ScPdAl2 (space group Cmcm); DFT (r2SCAN); average Bader volume of Sc 11.8 Å^3; average Bader volume of Pd 31.3 Å^3; average Bader volume of Al 12.9 Å^3
CaYIr6B4 (space group Pmmm); DFT (r2SCAN); average Bader volume of Ca 12.1 Å^3; average Bader volume of Y 13.7 Å^3; average Bader volume of Ir 17.8 Å^3; average Bader volume of B 6.7 Å^3
V$_5$GaC$_2$ (space group Immm); DFT (r2SCAN); average Bader volume of V 10.1 Å^3; average Bader volume of Ga 17.4 Å^3; average Bader volume of C 11.2 Å^3
Mg2Rh4GaSn (space group P4/mmm); DFT (r2SCAN); average Bader volume of Mg 5.0 Å^3; average Bader volume of Rh 19.7 Å^3; average Bader volume of Ga 12.5 Å^3; average Bader volume of Sn 16.1 Å^3
Pd4GeP (space group Pnma); DFT (r2SCAN); average Bader volume of Pd 15.4 Å^3; average Bader volume of Ge 13.3 Å^3; average Bader volume of P 13.0 Å^3
LaCo$_2$AsN (space group Cmcm); DFT (r2SCAN); average Bader volume of La 18.6 Å^3; average Bader volume of Co 11.9 Å^3; average Bader volume of As 18.5 Å^3; average Bader volume of N 12.1 Å^3
CrNi$_6$Au (space group P4/mmm); DFT (r2SCAN); average Bader volume of Cr 9.7 Å^3; average Bader volume of Ni 11.1 Å^3; average Bader volume of Au 16.8 Å^3
La$_2$NiAl (space group R3m); DFT (r2SCAN); average Bader volume of La 27.2 Å^3; average Bader volume of Ni 24.0 Å^3; average Bader volume of Al 19.5 Å^3